Simulation summary

[DFT-PBEsol] In3GaPSb3 in R3m: minimum optical phonon frequency ω_min at the Γ point (imaginary modes negative) = 27.91 cm⁻¹
[SevenNet-0 (machine-learned potential)] InSnSb in P3m1: minimum optical phonon frequency ω_min at the Γ point (imaginary modes negative) = 62.34 cm⁻¹
[PET-OMat-S+D3(BJ) (machine-learned potential)] InSiTe2S in C2, at 0.5 GPa: minimum optical phonon frequency ω_min at the Γ point (imaginary modes negative) = 30.57 cm⁻¹
[BEEF-vdW] VAsO5 in P4/nmm: minimum optical phonon frequency ω_min at the Γ point (imaginary modes negative) = -58.50 cm⁻¹
[r²SCAN+D4] CsC in P-62m: minimum optical phonon frequency ω_min at the Γ point (imaginary modes negative) = -49.78 cm⁻¹, one-third of the trace of the high-frequency dielectric tensor = 2.954, directionally averaged long-wavelength refractive index = 1.719, refractive index difference ne − no = 0.070
[DFT-r2SCAN] In5AlN6 in P-4m2: minimum optical phonon frequency ω_min at the Γ point (imaginary modes negative) = 73.10 cm⁻¹, κl,avg (300 K) = 62.13 W/m-K, lattice thermal conductivity perpendicular to the c axis at 300 K = 70.61 W/m-K, mean phonon thermal conductivity κph at 300 K, excluding phonon-isotope scattering = 62.60 W/m-K
[DFT-PBEsol] MgCd2BeSe4 in Pm, on the lattice of MgCd2BeS4: minimum optical phonon frequency ω_min at the Γ point (imaginary modes negative) = -31.92 cm⁻¹, one-third of the trace of the high-frequency dielectric tensor = 6.529, directionally averaged long-wavelength refractive index = 2.555
[DFT-r2SCAN] In2LuAlS6 in R3, on the lattice of Y2LuAlS6: minimum optical phonon frequency ω_min at the Γ point (imaginary modes negative) = 69.38 cm⁻¹, one-third of the trace of the high-frequency dielectric tensor = 7.141, directionally averaged long-wavelength refractive index = 2.672
[BLYP] B19 TiPt in Pmma, +4.5% uniaxial strain along [001]: minimum optical phonon frequency ω_min at the Γ point (imaginary modes negative) = 40.48 cm⁻¹
[DFT-PBEsol] BaAu3Si in I4mm: minimum optical phonon frequency ω_min at the Γ point (imaginary modes negative) = 15.49 cm⁻¹
[r²SCAN+D3(BJ)] TiSeTe in P-3m1, on the lattice of HfSeTe: minimum optical phonon frequency ω_min at the Γ point (imaginary modes negative) = 17.04 cm⁻¹
[PBEsol+D3(BJ)] Li2CaTiO4 in I-42m: minimum optical phonon frequency ω_min at the Γ point (imaginary modes negative) = 218.8 cm⁻¹, one-third of the trace of the high-frequency dielectric tensor = 3.894, directionally averaged long-wavelength refractive index = 1.973, refractive index difference ne − no = -0.003
[GFN1-xTB (tight binding)] SnSi5C6 in P3m1: minimum optical phonon frequency ω_min at the Γ point (imaginary modes negative) = 81.20 cm⁻¹
[DFT-r2SCAN] KAgMgS2 in P2/c: minimum optical phonon frequency ω_min at the Γ point (imaginary modes negative) = 40.99 cm⁻¹, one-third of the trace of the high-frequency dielectric tensor = 4.011, directionally averaged long-wavelength refractive index = 2.003
[DFT-r2SCAN] ordered AlSb0.25P0.75 in P2_1: minimum optical phonon frequency ω_min at the Γ point (imaginary modes negative) = 87.51 cm⁻¹
[DFT-PBEsol] Ta2AgCu5 in P4/mmm: minimum optical phonon frequency ω_min at the Γ point (imaginary modes negative) = -29.60 cm⁻¹